DFT results

compound; symmetry; method; remark; result
tetragonal MnUOTe; P4/nmm; r2SCAN+rVV10; -; "unit cell volume 150.2 Å³; number of atoms in the cell 8"
WGeSi; Pmc21; GGA-PBEsol; -; unit cell volume (Z = 4) 177.6 Å³
tetragonal Na2MnSiSe4; P-4; MACE-MPA-0+D3(BJ) (machine-learned potential); doubtful: it relaxed to a cell whose proportions differ from the given one's by over 8%; "unit cell volume (8 atoms) 191.3 Å³; volume per atom 23.92 Å³"
tetragonal double perovskite Sr2CaWO6; -; MACE-MPA-0 (machine-learned potential); -; unit cell volume (Z = 2) 287.5 Å³
FeCoRhSi; F-43m; r²SCAN; -; "unit cell volume 194.6 Å³; number of formula units Z 4"
Nb6WPt; I4/mmm; r²SCAN; -; unit cell volume (16 atoms) 277.6 Å³
tetragonal GeBiSbTe4; I-4m2; GGA-PBEsol; -; unit cell volume (14 atoms) 444.7 Å³
orthorhombic Hf4Zr2FeAs2; Amm2; r²SCAN; -; "unit cell volume 339.5 Å³; number of atoms in the cell 18"
tetragonal Co14Ni; P4_2/mnm; r²SCAN; -; "unit cell volume 326.1 Å³; number of atoms in the cell 30"
rhombohedral ordered Mg0.8Hg0.2S0.2Te0.8; R3m; PET-OMAD-S (machine-learned potential); -; unit cell volume (hexagonal axes, 30 atoms) 938.0 Å³
tetragonal Pd3Al; P4/mbm; EAM (force field); doubtful; unit cell volume (Z = 2) 121.3 Å³
tetragonal GaAl4As4Sb; I-4m2; PET-MAD-S 1.6 (machine-learned potential); -; "unit cell volume 483.2 Å³; number of formula units Z 2"